formula	space group	method	average Ba vibrational frequency ω_av [cm^-1]	average O vibrational frequency ω_av [cm^-1]	average I vibrational frequency ω_av [cm^-1]
Ba₂OI₂	Ibam, no. 72	r2SCAN+rVV10	90	305	65